With r²SCAN, we obtain for tetragonal Ba$_2$MgZn$_3$Al$_4$ (space group P$\bar{4}$m2, No. 115) a barium 5d density of states at the Fermi energy per eV per barium atom of 0.65, a zinc 3d density of states at the Fermi energy per eV per zinc atom of 0.013 and an aluminum 3p density of states at the Fermi energy per eV per aluminum atom of 0.59.

Calculations on rhombohedral C$_{15}$H$_{24}$CrN$_3$ (space group R3, No. 146) with r²SCAN+rVV10 yield an electron band mass of 21.00 mₑ.

Calculations on Fr2AgAs (space group Cmcm) with r²SCAN+rVV10 yield an Ag–As nearest-neighbor distance of 2.53 angstrom and a Fr–Ag nearest-neighbor distance of 3.80 angstrom.

Calculations on YB$_{12}$(100) on top of CoAsS(010) with r²SCAN+rVV10 (remark: this method failed a lab check: work of separation) yield an ideal work of separation (W$_{sep}$) of 1.82 J m-2.

With r²SCAN, we obtain for CuWO3F2 (space group P21/m) an electron effective mass along [010] of 12 mₑ and an electron effective mass in a direction tilted 3 degrees from the a axis of 19 mₑ.

With GGA-PBEsol, we obtain for rhombohedral CoAg (space group R$\bar{3}$m, No. 166) (FM state) a lattice parameter a of 2.671 angstrom, a unit-cell parameter c of 13.32 angstrom, a calculated density of 10.10 g/cm3 and an average nearest-neighbor distance of 2.671 angstrom.

With GGA-PBEsol, we obtain for monoclinic BaCaCoN$_2$ (space group C2/m, No. 12) a lattice parameter a of 11.97 angstrom, a unit cell dimension b of 4.903 angstrom, a unit-cell parameter c of 8.163 angstrom and a lattice angle β of the conventional cell of 130.3 deg.

Calculations on monoclinic FeCoB$_2$ (space group P2$_1$/m, No. 11) with r²SCAN yield a C$_{44}$ of 191 GPa, a C$_{55}$ of 150 GPa, a C$_{66}$ of 204 GPa, a C$_{15}$ of 12.9 GPa, a C$_{25}$ of 5.2 GPa and a C$_{35}$ of -1.7 GPa.

Calculations on tetragonal ScGeO (space group P4/nmm, No. 129) with GGA-PBEsol yield a volume of 14.0 Å^3/atom.

Calculations on orthorhombic Lu$_2$B$_3$C (space group Imm2, No. 44) with HSE yield a calculated band gap E$_g$ of 0.00 eV.

Calculations on Zn-site Li next to O-site N (Li$_\text{Zn}$–N$_\text{O}$) in B4 ZnO with HSE (remark: the host may rearrange around Li_Zn–N_O(+2)) yield a (-/2+) charge transition level above the VBM of 1.15 eV and a (-/2+) charge transition level below the CBM of 1.38 eV.

Calculations on rhombohedral Mn$_3$GeBr$_8$ (space group R$\bar{3}$m, No. 166) with r²SCAN+U+rVV10 yield a pressure coefficient of the band gap dE_g/dP of -44.7 meV/GPa, a calculated volumetric deformation potential of the energy gap of 0.86 eV, a calculated hydrostatic deformation potential of the lowest direct gap (dE/d ln V) of 1.90 eV, a logarithmic derivative of the magnetic moment with respect to volume of 0.02 and a bulk modulus of 19.3 GPa.